First-principles data

Crystal	Space group	Functional	Result
21R-SiC	R3m	non-SCC DFTB (tight binding)	unit cell volume (hexagonal axes) 442.7 Å³; number of atoms in the cell 42
monoclinic S6Se2SnTiZr2	No. 8	DFT (LDA)	unit cell volume 510.1 Å³; number of atoms in the cell 24; volume per atom 21.25 Å³
rhombohedral BeCd3SeTe3	No. 160	MACE-MPA-0+D3(BJ) (machine-learned potential)	unit cell volume (hexagonal axes) 711.0 Å³; number of formula units Z 3
orthorhombic Al2Mo3Ti3	No. 25	r²SCAN+D3(BJ)+SOC	unit cell volume 123.2 Å³; number of atoms in the cell 8; volume per atom 15.40 Å³